Calculated properties

tetragonal RbNa$_{2}$BN$_{2}$ [I4/mmm]; WC; unit cell volume (12 atoms): 188.3 Å³
orthorhombic Sc$_{4}$AsP$_{2}$Te [Cmmm]; MACE-MPA-0 (machine-learned potential); unit cell volume: 334.4 Å³; number of atoms in the cell: 16
orthorhombic Ca$_{2}$CuNi$_{2}$ [Immm]; PET-OMat-S (machine-learned potential); unit cell volume (Z = 2): 184.9 Å³; volume per atom: 18.49 Å³
monoclinic La$_{2}$SiBC [P2$_{1}$/m]; DFT (r2SCAN); unit cell volume: 198.9 Å³; number of atoms in the cell: 10
trigonal LiVTe$_{2}$ [P-3m1]; DFT (r2SCAN); unit cell volume: 352.7 Å³; number of atoms in the cell: 16; volume per atom: 22.04 Å³
trigonal GeSi$_{7}$C$_{8}$ [P3m1]; DFT (PBEsol); unit cell volume: 168.4 Å³; number of formula units Z: 1
rhombohedral SnGe$_{2}$Sb [R-3m]; r2SCAN+rVV10; unit cell volume (hexagonal axes): 683.8 Å³; number of atoms in the cell: 24
trigonal Sc$_{3}$Ge$_{2}$Cl [P-3m1]; AM05; unit cell volume (Z = 1): 123.2 Å³
trigonal Sc$_{2}$UO$_{6}$ [P-31m]; DFT (r2SCAN); unit cell volume: 112.4 Å³; number of formula units Z: 1
wurtzite CdS [P63mc]; HSE06+D3; unit cell volume: 98.08 Å³; number of atoms in the cell: 4; volume per atom: 24.52 Å³
trigonal SiC [P3m1]; optB88-vdW; unit cell volume: 70.07 Å³; number of formula units Z: 3
wurtzite InP; DFT (PBE); unit cell volume (Z = 2): 105.5 Å³
hexagonal ZrNi$_{2}$Be$_{2}$Si [P-62m]; DFT (r2SCAN); unit cell volume (Z = 3): 215.3 Å³; volume per atom: 11.96 Å³
β1-Cu$_{3}$Al; DFT-LDA; unit cell volume: 185.1 Å³; number of formula units Z: 4
orthorhombic HfZr$_{2}$GeO$_{8}$ [Cmm2]; DFT (PBEsol); unit cell volume: 283.6 Å³; number of atoms in the cell: 24
tetragonal Mg$_{3}$NbIr$_{4}$ [P4/mmm]; PET-OMat-S (machine-learned potential); unit cell volume: 123.2 Å³; number of formula units Z: 1; volume per atom: 15.40 Å³
monoclinic ordered KAuSe$_{0.25}$S$_{0.75}$ [Pm]; PET-MAD-S 1.6 (machine-learned potential); unit cell volume: 381.3 Å³; number of atoms in the cell: 12
monoclinic LiLu$_{2}$RuO$_{6}$ [P2$_{1}$/c]; DFT (PBEsol); unit cell volume (20 atoms): 214.8 Å³; volume per atom: 10.74 Å³
double perovskite La$_{2}$FeCrO$_{6}$ [P2$_{1}$/c]; r2SCAN+U; unit cell volume: 240.4 Å³; number of atoms in the cell: 20
monoclinic Ca$_{2}$Sn$_{2}$SiGeO$_{10}$ [C2]; DFT-LDA; unit cell volume: 386.0 Å³; number of formula units Z: 2
monoclinic ordered Bi$_{2}$Se$_{0.5}$S$_{2.5}$ [Pm]; SevenNet-l3i5+D3(BJ) (machine-learned potential); unit cell volume (10 atoms): 256.3 Å³; volume per atom: 25.63 Å³
zinc-blende CdTe; DFT (PBEsol); unit cell volume (8 atoms): 274.9 Å³
monoclinic C$_{8}$H$_{4}$ClNO$_{2}$Te [P2$_{1}$/c]; r2SCAN+rVV10; unit cell volume: 843.9 Å³; number of atoms in the cell: 68
MnPt7Ge2 [I4/mmm]; DFT (r2SCAN); unit cell volume (Z = 2): 319.6 Å³; volume per atom: 15.98 Å³